| Compound | Symmetry | Functional | Remark | Orbital moment of the most magnetic element [μB] |
|---|---|---|---|---|
| CrMn2Co | Fm-3m | r2SCAN | doubtful | 0.010 |